{"compound": "MoS2 on Mo0.75W0.25Te2", "method": "r2SCAN+rVV10 with HSE06 band edges", "band offset CBM(MoS2) − CBM(Mo0.75W0.25Te2) [eV]": -0.436}
{"compound": "1L-In2Se3-oct/1L-CdPSe3", "method": "r2SCAN+rVV10 with HSE06 band edges", "band offset CBM(In2Se3-oct) − CBM(CdPSe3) [eV]": -1.49}
{"compound": "1L-Mo0.5W0.5Te2/1L-WSTe", "method": "r2SCAN+rVV10 with HSE06 band edges", "band offset CBM(Mo0.5W0.5Te2) − CBM(WSTe) [eV]": -0.626}
{"compound": "1L-MgBr2/1L-MoSeTe", "method": "r2SCAN+rVV10 with HSE06 band edges", "band offset CBM(MgBr2) − CBM(MoSeTe) [eV]": 1.22}
{"compound": "1L-InSe/1L-WSi2N4", "method": "r2SCAN+rVV10 with HSE06 band edges", "band offset CBM(InSe) − CBM(WSi2N4) [eV]": -1.091}
{"compound": "1L-MoTeSe/1L-HfNCl", "method": "r2SCAN+rVV10 with HSE06 band edges", "band offset CBM(MoTeSe) − CBM(HfNCl) [eV]": -0.0617}
{"compound": "Cu2WS4 on HfSe3", "method": "r2SCAN+rVV10 with HSE06 band edges", "band offset CBM(Cu2WS4) − CBM(HfSe3) [eV]": 0.761}
{"compound": "1L-MoSSe/1L-In2Se3-tet", "method": "r2SCAN+rVV10 with HSE06 band edges", "band offset CBM(MoSSe) − CBM(In2Se3-tet) [eV]": 0.342}
{"compound": "YOI on WTe2", "method": "r2SCAN+rVV10 with HSE06 band edges", "band offset CBM(YOI) − CBM(WTe2) [eV]": 1.13}
{"compound": "1L-In2Se3-oct/1L-ZrSe2", "method": "r2SCAN+rVV10 with HSE06 band edges", "band offset CBM(In2Se3-oct) − CBM(ZrSe2) [eV]": -0.441}
{"compound": "MgCl2 on HfS2", "method": "r2SCAN+rVV10 with HSE06 band edges", "band offset CBM(MgCl2) − CBM(HfS2) [eV]": 3.13}
{"compound": "1L-WSi2N4/1L-HfNBr", "method": "r2SCAN+rVV10 with HSE06 band edges", "band offset CBM(WSi2N4) − CBM(HfNBr) [eV]": 1.09}